{"compound": "D019 WIr3", "system": "magnesium substituting for iridium (Mg_Ir), 1/18 substitution", "method": "HISS+SOC", "DOS within ~0.4 eV of EF [states/eV per atom]": 0.403}
{"compound": "IrPtSi4", "space_group": "Fddd", "system": "antimony substituting for silicon (Sb_Si), 1/16 substitution", "method": "DFT-r2SCAN", "DOS within ~0.4 eV of EF [states/eV per atom]": 0.179}